DFT results

Calculations on Sr$_2$SnF$_8$ (C2/m) with r2SCAN shifted to the HSE06 gap yield a photon energy at which the direct absorption coefficient reaches 1 μm⁻¹ of 7.11 eV, a calculated onset–gap separation (E$_{onset}$ − E$_{gap}$) of 0.26 eV, a photon energy at which the direct absorption coefficient reaches 10 μm⁻¹ of 8.69 eV, a direct absorption coefficient at 589 nm of 0.00 per μm and an ideal PCE at 0.5 μm absorber thickness (direct transitions only) of 0.0 %. Calculations on Cu2V2Se3S3 (Pm) (+0.75% uniaxial strain along [001]) with r2SCAN+D3(BJ) yield an a-axis length of 6.528 angstrom, a cell parameter along the b axis of 3.282 angstrom, a unit cell dimension c of 8.944 angstrom, a mass density of 5.243 g/cm³, an average nearest-neighbor distance ⟨d$_{NN}$⟩ of 2.361 angstrom and a shortest S nearest-neighbour distance of 2.305 angstrom. Calculations on BaCuMg$_2$S$_4$ (Cmcm) with DFT (r2SCAN) yield a second-order elastic constant C$_{44}$ of 21.3 GPa, a second-order elastic constant C$_{55}$ of 25.9 GPa and a second-order elastic constant C$_{66}$ of 40.8 GPa. Calculations on Ca$_2$ZnCrN$_4$ (Pmn2$_1$) with DFT (r2SCAN) (remark: elastically unstable) yield a second-order elastic constant C$_{11}$ of 232 GPa, a second-order elastic constant C$_{12}$ of 83.2 GPa, a second-order elastic constant C$_{13}$ of 64.8 GPa, a second-order elastic constant C$_{22}$ of 204 GPa, a second-order elastic constant C$_{23}$ of 77.5 GPa and a second-order elastic constant C$_{33}$ of 190 GPa. Calculations on a neutral Ti-on-In antisite in Ti4InSnC2 (P-6m2) (32-atom cell, from the pure elements) with hybrid DFT (HSE06) (remark: doubtful: it includes the strain energy of another functional's geometry) yield a ΔE$_f$ of 1.41 eV. Calculations on InAl$_2$GaSb$_3$As (Pm) (under biaxial strain of +2% in the (001) plane, other dimensions fixed) with DFT-PBEsol yield an E$_{strain}$ of 8.409 meV/atom and an average in-plane stress (σ$_{xx}$ + σ$_{yy}$)/2 (tensile > 0) of 2.275 GPa. Calculations on BaCaMgAsP (Cmc21) with r2SCAN+rVV10 yield a Bader volume averaged over Ba sites of 29.5 Å^3, a Bader volume averaged over Ca sites of 14.4 Å^3, a Bader volume averaged over Mg sites of 7.0 Å^3, a Bader volume averaged over As sites of 41.5 Å^3 and a Bader volume averaged over P sites of 43.5 Å^3. With r2SCAN+rVV10, we obtain for Li4HfTe4 (I-42m) a shear modulus of elasticity of 9 GPa and an elastic modulus of 24 GPa. With DFT (r2SCAN), we obtain for La$_2$Si (P-62m) a plasma energy ħω_p of 1.43 eV, a √⟨v_F²⟩ of 1.66 ×10⁵ m/s, an interconnect figure of merit ρλ of 43.3 ×10⁻¹⁶ Ω m², an ω$_p$,min of 1.30 eV, a maximum plasma energy ħω_p of 1.66 eV and a figure of merit ρλ along the optimal transport axis of 31.0 ×10⁻¹⁶ Ω m². Calculations on SnGe3S4 (Pm) (at 300 K) with r2SCAN+rVV10 yield a median group velocity of heat-carrying phonons along the direction of highest thermal conductivity of 1.7 km s⁻¹ and a median phonon lifetime (heat-carrying modes, κ$_{max}$ direction) of 8.6 ps. Calculations on the 119Sn Mössbauer spectrum of Sr2Pt4SnBi3 (P-4m2) with r2SCAN+rVV10 yield an isomeric shift of Sn referred to CaSnO$_3$ or SnO$_2$ of 1.87 mm/s, a Mössbauer quadrupole splitting of tin of 0.71 mm/s, a V$_{zz}$ at the Sn nucleus of -8.51 ×10²¹ V/m² and an asymmetry parameter of the electric field gradient at Sn of 0.00. With r2SCAN+U, we obtain for Ba$_3$SrMo$_2$O$_9$ (P-3m1) a mass density of 6.05 g/cm³. With DFT (r2SCAN), we obtain for melt-quenched amorphous B:H (32 at.% H, 2.122 g/cm3) (remark: a learned potential made the glass) a static k value of 10.260. With DFT (r2SCAN), we obtain for FePt9In2 (P4/mmm) a worst-axis ρ$_{0λ}$ of 15.8 ×10⁻¹⁶ Ω m² and a current spin polarisation P of 26 %. With r2SCAN+rVV10, we obtain for VO$_2$F (vanadium dioxyfluoride) (Pnma) a vibrational free energy at 50 K of 75 meV/atom, a vibrational free energy at 100 K of 73 meV/atom, a vibrational free energy at 200 K of 64 meV/atom, a vibrational free energy at 298 K of 47 meV/atom, a vibrational free energy at 600 K of -38 meV/atom and a vibrational free energy at 1000 K of -204 meV/atom. With DFT (r2SCAN), we obtain for TiGeSi (Fdd2) a V$_{zz}$ at the Ti nucleus of -1.50 ×10²¹ V/m², an asymmetry parameter of the electric field gradient at Ti of 0.87, a size of the Ti NMR quadrupolar coupling C$_Q$ of 8.96 MHz, a highest ν$_{NQR}$(Ti) of 1.76 MHz, a V$_{zz}$ at the Ge nucleus of -9.18 ×10²¹ V/m² and an asymmetry parameter of the electric field gradient at Ge of 0.23. Calculations on Ti$_3$V (Cmcm) with DFT (r2SCAN) yield a plasma energy ħω_p of 3.09 eV, a √⟨v_F²⟩ of 2.55 ×10⁵ m/s, an interconnect figure of merit ρλ of 14.6 ×10⁻¹⁶ Ω m², an ω$_p$,min of 2.72 eV, a maximum plasma energy ħω_p of 3.63 eV and a figure of merit ρλ along the optimal transport axis of 10.5 ×10⁻¹⁶ Ω m². With DFT (r2SCAN), we obtain for CaYPt (C2/m) an avg. Bader charge (Ca) of 1.27 e, an avg. Bader charge (Y) of 1.38 e and an avg. Bader charge (Pt) of -2.65 e. With DFT (r2SCAN), we obtain for the (110) surface plane of Hf$_3$Ga$_2$Sb (Pbcm) (top layer Sb, then Hf) an outward relaxation of surface Sb atoms relative to the slab center of 0.03 angstrom. With DFT (r2SCAN), we obtain for HfMnNi6 (P63/mmc) a Hf 5d projected DOS at the Fermi level (states/eV per Hf atom) of 0.26, a Mn 3d projected DOS at the Fermi level (states/eV per Mn atom) of 0.39 and a Ni 3d projected DOS at the Fermi level (states/eV per Ni atom) of 0.67. With DFT (r2SCAN), we obtain for V$_2$WMn (P4/mmm) a 450 nm reflectance of 57 %, a 550 nm reflectance of 56 %, a 633 nm reflectance of 60 % and a 650 nm reflectance of 60 %. Calculations on jacobsite (manganese ferrite) with BEEF-vdW yield a spin moment per Mn atom of 3.40 μ_B and a spin moment per Fe atom of 3.71 μ_B. As measured, it has an ordered moment of 4.6 μB (spinel, for Mn, 4.2 K, tetrahedral A-site average, about 81% Mn, rest Fe, neutron diffraction) and an ordered moment of 4.6 μB (spinel, powder, for Fe, 4.2 K, mean over octahedral B site, mostly Fe, some Mn, neutron diffraction). With DFT (r2SCAN), we obtain for Hf$_2$TaAlB$_8$ (P6/mmm) an unscreened plasma energy of the conduction electrons of 4.73 eV, a lowest bare plasma energy over all polarisations of 4.21 eV, a first (lowest) plasmon energy of 22.85 eV, a solar energy absorption of an opaque layer of 43 %, a visible transmittance T$_{vis}$ at a film thickness of 10 nm of 20 % and a width of the hyperbolic region of 0.00 eV. Calculations on CoSF (P2/m) (for T = 600 K) with DFT (r2SCAN) yield a median free path of the heat carriers of 7.5 nm, a median phonon group velocity (heat-carrying modes) of 3.2 km s⁻¹ and a median heat-carrier lifetime of 2.5 ps.